First-principles data

Mn₆SnGeC₂ in #123 | GGA-PBE (remark: another spin order may be lower) | net magnetic moment 5.85 μB per formula unit
LaCeTi₂O₆ in #31 | r²SCAN+U | net magnetic moment 3.0 μB per formula unit
L12 Fe₃Ga | r²SCAN | net magnetic moment 7.25 μB per formula unit
Tl₄OCl₂ in #121 | r²SCAN+rVV10 | net magnetic moment 0.00 μB per formula unit
CsTlO in #156 | r²SCAN+rVV10 | net magnetic moment 0.00 μB per formula unit
In2Se3 in Pc | r²SCAN | net magnetic moment 0.00 μB per formula unit
ReFeCoGe in #216 | PBEsol+SOC (remark: another spin order may be lower) | net magnetic moment 3.40 μB per formula unit
Cs₂KMoBrCl₅ in #107 | DFT-LDA (remark: another spin order may be lower) | net magnetic moment 3.0 μB per formula unit
CrCoPd₆ in #123 | r²SCAN (remark: not the ground state) | net magnetic moment 6.45 μB per formula unit
CsHg₃Bi in #63 | r²SCAN+rVV10 | net magnetic moment 0.00 μB per formula unit
TiTaAl₂ in #123 | r²SCAN | net magnetic moment 0.00 μB per formula unit
γ-Nb₄N₃ | r²SCAN+rVV10 | net magnetic moment 0.00 μB per formula unit
CoAlF₅ in #12 | r²SCAN+U | net magnetic moment 0.00 μB per formula unit
Rb₂LiH₂(BH₄) in #115 | r²SCAN | net magnetic moment 0.00 μB per formula unit
MnCrN2 in I-42d | r²SCAN | net magnetic moment 0.00 μB per formula unit
La₃Ni₃P₇ in #38 | GGA-PBE | net magnetic moment 0.00 μB per formula unit
Hg4MnSe4Te in I-4 | DFT-LDA (remark: another spin order may be lower) | net magnetic moment 4.91 μB per formula unit
TaNiPd2 in I4/mmm | r²SCAN | net magnetic moment 0.00 μB per formula unit
2H-vanadium diselenide | rVV10 (remark: other calculations of this phase find no net moment) | net magnetic moment 0.94 μB per formula unit
GaNb3N6 in Pna21 | r²SCAN | net magnetic moment 0.00 μB per formula unit
Ca₃La₂Ag₃BiF₁₈ in #143 | PBE0 | net magnetic moment 0.00 μB per formula unit
KGaF₃ in #164 | r²SCAN+rVV10 | net magnetic moment 0.00 μB per formula unit
Ta₅VRhSb in #25 | PBEsol+SOC (remark: another spin order may be lower) | net magnetic moment 0.53 μB per formula unit
Rb₂PtS₅ in #11 | r²SCAN+rVV10 | net magnetic moment 0.00 μB per formula unit